First-principles data

Task: estimate the PET-MAD, anharmonic (SCPH), at 300 K, on a structure that the potential relaxed and DFT didn't result for Mg1 N1 Sb1 Th1 [P4/nmm, No. 129] (temperature: 300).
Answer: V(300 K) from SCPH with an ML potential 22.88 Å^3/atom and vibrational entropy at 300 K from SCPH with a machine-learning potential 128.0 J/(mol K)

Q: What does PET-OMAD, anharmonic (SCPH), at 300 K (on a structure that the potential relaxed and DFT didn't) give for Ge1 Sn1 Te2 [R-3m, No. 166] (temperature: 300)?
A: The V(300 K) from SCPH with an ML potential is 28.74 Å^3/atom and the vibrational entropy at 300 K from SCPH with a machine-learning potential is 190.8 J/(mol K).

Task: estimate the PET-OMAD, anharmonic (SCPH), at 300 K (on a structure that the potential relaxed and DFT didn't) result for Cs2 Mg1 O4 Si1 [F-43m, No. 216] (temperature: 300).
Answer: V(300 K) from SCPH with an ML potential 17.43 Å^3/atom and vibrational entropy at 300 K from SCPH with a machine-learning potential 224.8 J/(mol K)

Q: What does PET-OMAD, anharmonic (SCPH), at 300 K (on a structure that the potential relaxed and DFT didn't) give for Ag2 Ca1 Cl6 Mg1 [R-3, No. 148] (temperature: 300)?
A: The V(300 K) from SCPH with an ML potential is 23.47 Å^3/atom and the vibrational entropy at 300 K from SCPH with a machine-learning potential is 393 J/(mol K).

Task: estimate the PET-OMat, anharmonic (SCPH), at 300 K (on a structure that the potential relaxed and DFT didn't) result for TlInI2 [Fm-3m] (temperature: 300).
Answer: V(300 K) from SCPH with an ML potential 41.24 Å^3/atom and vibrational entropy at 300 K from SCPH with a machine-learning potential 270.4 J/(mol K)

Q: What does PET-MAD, anharmonic (SCPH), at 300 K (on a structure that the potential relaxed and DFT didn't) give for F4 Li2 Sn1 [C2/m, No. 12] (temperature: 300)?
A: The V(300 K) from SCPH with an ML potential is 12.80 Å^3/atom and the vibrational entropy at 300 K from SCPH with a machine-learning potential is 171.5 J/(mol K).

Task: estimate the PET-OMAD, anharmonic (SCPH), at 300 K (on a structure that the potential relaxed and DFT didn't) result for Ge1 Pb1 Sn2 Te4 [R3m, No. 160] (temperature: 300).
Answer: V(300 K) from SCPH with an ML potential 30.73 Å^3/atom and vibrational entropy at 300 K from SCPH with a machine-learning potential 403.2 J/(mol K)

Q: What does PET-OMAD, anharmonic (SCPH), at 300 K (on a structure that the potential relaxed and DFT didn't) give for Ba1 Sn4 Te5 [I4/mmm, No. 139] (temperature: 300)?
A: The V(300 K) from SCPH with an ML potential is 34.37 Å^3/atom and the vibrational entropy at 300 K from SCPH with a machine-learning potential is 534 J/(mol K).